Li2BaAl2O2N2 (P4/m) by r2SCAN => bulk modulus 105 GPa
Pnma CaTiO3 (010) on top of I-42d ZnSnP2 (100) by r2SCAN+rVV10 => work of separation W_sep 0.61 J/m^2, shortest interfacial contact distance 1.59 Å, interfacial dipole -0.62 eV
Ca6NbO8 (Fm-3m), (100) facet, terminated by O over Ca4O2, from the bulk band edges by HSE06 => surface ionization potential (IP) 1.99 eV
BaCd2P2 (P-3m1) by r2SCAN+rVV10 => phonon free energy at 50 K 27 meV atom⁻¹, phonon free energy at 100 K 22 meV atom⁻¹, phonon free energy at 200 K -1 meV atom⁻¹, phonon free energy at 298 K -35 meV atom⁻¹, phonon free energy at 600 K -181 meV atom⁻¹, phonon free energy at 1000 K -436 meV atom⁻¹
Ti6GeSi2 (P-62m) by r2SCAN => unscreened free-electron (Drude) plasma energy 2.71 eV, minimum unscreened plasma energy over polarizations 1.68 eV, lowest plasmon energy 18.11 eV, −ε_1/ε_2 at 633 nm 0.34, α_s (opaque sample) 45 %, luminous transmittance of a 10 nm thick film 33 %
MgPt3B (C2) by r2SCAN => EFG tensor eigenvalue V_zz for B 0.75 ×10²¹ V/m², asymmetry parameter of the electric field gradient at B 0.93, absolute value of the nuclear quadrupole coupling constant of boron 0.736 MHz, highest nuclear quadrupole resonance frequency of boron 0.418 MHz
Ge (100) covered by HfNi2Si2 by r2SCAN => interface energy E_int 1.23 J/m^2
Zr2RuCu (P4/mmm) by r2SCAN (remark: metallic, and in good metals electrons carry most of the heat) => Pugh ratio (K/G) 3.07, longitudinal speed of sound 5.21 km s⁻¹, transverse elastic wave velocity v_t 2.48 km s⁻¹, Debye-averaged speed of sound 2.79 km s⁻¹, Debye temperature θ_D 322 K, κ_ph,min 0.85 W/m-K
rubidium carnallite (RbMgCl3·6H2O) by r2SCAN => m_h at 11° to the (100) plane normal 10 m_0, m_h* along b 11 m_0, m_h at 11° to [001] 12 m_0
Ni2RhInB (P4/mmm) by r2SCAN => shear modulus μ 54.5 GPa, tensile modulus 150 GPa, Poisson's ratio (μ) 0.37, calculated density 9.24 g/cm3, bulk modulus under hydrostatic loading 193 GPa, A^U 3.0
MgYAu4Zn2 (R-3m), Sc substituting for Y, 1 in 4 by PET-OMAD-S (machine-learned potential) => ΔE_sub 0.27 eV
BaNb2V2O11 (R-3m) by r2SCAN => cell volume per atom 15.7 Å³/atom
CoIrZn2 (I4/mmm) by r2SCAN => shear modulus μ 65 GPa, tensile modulus 174 GPa
Mg2SnGeN4 (Pmn21), Ge vacancy by r2SCAN with HSE06 band edges => free-to-bound emission linewidth at room temperature (hole capture in charge state +1) 0.48 eV
CaMgPb (Pnma) by r2SCAN => distance between the nearest magnesium and lead atoms 2.95 Å, distance between the nearest calcium and lead atoms 3.28 Å
BaNi3 (R-3m) by LDA => DOS near E_F (about ±0.2 eV) 0.857 states/eV per atom, mean Fermi velocity ⟨v_F⟩ 2.885 10⁵ m/s
K3AuGe4 (Pmmn), free holes by HSE06 + SOC => absolute Seebeck coefficient S(T = 300 K) at doping level N = 1e+18 cm⁻³ 579 uV/K, absolute Seebeck coefficient S(T = 300 K) at doping level N = 1e+19 cm⁻³ 380 uV/K, absolute Seebeck coefficient S(T = 300 K) at doping level N = 1e+20 cm⁻³ 182 uV/K, absolute Seebeck coefficient S(T = 300 K) at doping level N = 1e+21 cm⁻³ 54 uV/K
MgZnSn (F-43m) by r2SCAN => E_form -0.12 eV atom⁻¹
FeHfNS2 (I4/mmm) by r2SCAN+rVV10 => calculated density 6.68 g/cm3, formation energy with respect to competing phases 390 meV atom⁻¹, cohesive energy per atom 5.43 eV atom⁻¹, electronic density of states at the Fermi level N(E_F) 0.23 per eV per atom
TlHCO2 (Pnna), Tl vacancy, in equilibrium with the phases into which the crystal would decompose by r2SCAN with HSE06 band edges => charge-state +1 formation energy (E_F at the VB maximum) -0.63 eV, charge-state -1 formation energy (E_F at the VB maximum) 2.90 eV
Mg2CdZnSe4 (Pmm2) by HSE06 => conduction-band effective mass 0.17 m_0
ZnV2O6 (Pbcn), electrons by HSE06 + SOC => absolute Seebeck coefficient S(T = 600 K) at doping level N = 1e+18 cm⁻³ -779 uV/K, absolute Seebeck coefficient S(T = 600 K) at doping level N = 1e+19 cm⁻³ -580 uV/K, absolute Seebeck coefficient S(T = 600 K) at doping level N = 1e+20 cm⁻³ -383 uV/K, absolute Seebeck coefficient S(T = 600 K) at doping level N = 1e+21 cm⁻³ -197 uV/K
Zn2CoTeO6 (C2/c), at 300 K by r2SCAN+U => 50% thermal conductivity accumulation frequency 53 cm⁻¹, 90% thermal conductivity accumulation frequency 112 cm⁻¹
Pd8Pt2Ge (C2/m) by r2SCAN => Pd 4d PDOS at E_F (states/eV/Pd atom) 1.08, Pt 5d PDOS at E_F (states/eV/Pt atom) 1.56, Ge 4s PDOS at E_F (states/eV/Ge atom) 0.11, Ge 4p PDOS at E_F (states/eV/Ge atom) 0.22
YMnAsO6 (P312), temperature: 300 by r2SCAN => 4-phonon to total scattering rate ratio for heat-carrying modes (phonon BTE, r2SCAN, 300 K) 3.2 %, phonon MFP at 50% of cumulative κ_L at room temperature from the Boltzmann transport equation with r2SCAN 39.6 nm, κ_lat/α_linear (r2SCAN, 300 K) 3.06 MW/m
TiMn2Ga (P4/mmm) by MACE-MPA-0 (machine-learned potential) => Hill shear modulus 60.55 GPa, VRH Young's modulus 155.5 GPa, single-crystal elastic constant C11 228.1 GPa, single-crystal elastic constant C12 81.66 GPa, single-crystal elastic constant C13 103.8 GPa, single-crystal elastic constant C33 114.2 GPa
Y2ReAl3 (R-3m), (02-21) facet by r2SCAN+rVV10 => work function Φ 3.63 eV
ZrSnS3 (Pnma), native S interstitial, at the allowed chemical potentials that minimize its formation energy by r2SCAN+rVV10 with HSE06 band edges (remark: further charges may be stable) => formation energy ΔE_f with the Fermi level at the center of the bandgap 1.69 eV
BaNb2O6 (Pmma), (100) facet, terminated by a half layer of BaO over O by r2SCAN => shift of the outer Ba atoms toward the vacuum, relative to the slab midplane -0.54 Å, shift of the outer O atoms toward the vacuum, relative to the slab midplane 0.24 Å
La5Rh2In (I4/mcm) by r2SCAN => E_form -0.62 eV atom⁻¹
CuBrCl (P2/m) by LDA => total magnetic moment per atom 0.00 μB per atom
SrIrInSn (R3m) by r2SCAN => position of the reflectivity dip 420 nm, minimum reflectance of the dip 30 %